We ran r²SCAN+D4 on ordered ZnS0.5Se0.5 (I-42d) (-1% biaxial strain in the (110) plane) and found that its energy relative to the unstrained cell is 1.789 meV/atom and its mean in-plane stress, positive in tension is -1.385 GPa.
We ran r²SCAN with HSE06 band edges on crystalline TaTiC2 on top of a-HfO2, interfacial oxygen 4.5 nm⁻² (remark: a learned potential made the glass; doubtful) and found that its hole barrier is 4.267 eV.
When HfW2NbSi4 (Pmm2) is calculated with PBEsol, the lowest optical phonon at the zone centre (negative if imaginary) is 41.52 cm⁻¹.
We ran r2SCAN on LaAu3Sn (Cmcm) and found that its mean Bader basin volume (La) is 21.8 Å³, its mean Bader basin volume (Au) is 24.9 Å³ and its mean Bader basin volume (Sn) is 20.7 Å³.
When F on Te's site in Ag2SnTeS2 (Imm2) (in the growth that favours it most) is calculated with r²SCAN+rVV10 with HSE06 band edges, the formation energy with Fermi level at valence band top (charge +1) is 0.84 eV, the formation energy with Fermi level at valence band top (charge 0) is 1.28 eV and the formation energy with Fermi level at valence band top (charge -1) is 1.83 eV.
We ran r2SCAN on Pb2CdSn3S6 (C2/m) and found that its hole mass (harmonic mean over directions) is 0.179 m_e.
When BiIn2IrO8 (Cmmm) (at 600 K) is calculated with r2SCAN, the lattice thermal conductivity within one 100 nm grain (a) is 5.1 W/(m K), the lattice thermal conductivity within one 100 nm grain (b) is 3.4 W/(m K) and the lattice thermal conductivity within one 100 nm grain (c) is 6.5 W/(m K).
We ran r2SCAN on MoCrPd6 (P4/mmm) and found that its largest spin moment within a sphere is 3.57 μB.